Cs<sub>2</sub>PoBr<sub>4</sub>Cl<sub>2</sub> (space group I4/mmm) was studied in r2SCAN+rVV10, where its electron mass (in the ab plane) equals 0.43 m_e and its electron mass (along c) equals 0.75 m_e.

Within r2SCAN+rVV10, Pb<sub>2</sub>Br<sub>3</sub>F (space group C2/m) is found to have an electron mass (at 4° from a) of 0.38 m_e, an electron mass (along b) of 0.79 m_e and an electron mass (at 4° from the normal to the ab plane) of 2.0 m_e.

SrMg<sub>2</sub>As<sub>2</sub> (space group P-3m1) was studied in r2SCAN+rVV10, where its electron mass (in the ab plane) equals 0.28 m_e and its electron mass (along c) equals 1.9 m_e.

orthorhombic BiCrO<sub>3</sub> was studied in r2SCAN+U, where its electron mass (along a) equals 0.54 m_e, its electron mass (along b) equals 0.61 m_e and its electron mass (along c) equals 1.0 m_e.

Cs<sub>3</sub>Mn<sub>3</sub>V<sub>4</sub>O<sub>16</sub> (space group P-1) was studied in r2SCAN+U, where its electron mass (at 2° from a) equals 3.8 m_e and its electron mass (at 5° from b) equals 26 m_e.

PbHfGe2O7 (space group C2) was studied in r²SCAN, where its electron mass (at 22° from c) equals 1.0 m_e, its electron mass (along b) equals 1.6 m_e and its electron mass (at 4° from [101]) equals 4.6 m_e.

Cs<sub>3</sub>Li<sub>2</sub>NpBr<sub>9</sub> (space group P-3m1) was studied in r2SCAN+rVV10, where its electron mass (in the ab plane) equals 6.2 m_e.

K<sub>2</sub>Po(OH)<sub>6</sub> (space group R-3) was studied in r²SCAN, where its electron mass (in the ab plane) equals 0.84 m_e and its electron mass (along c) equals 0.63 m_e.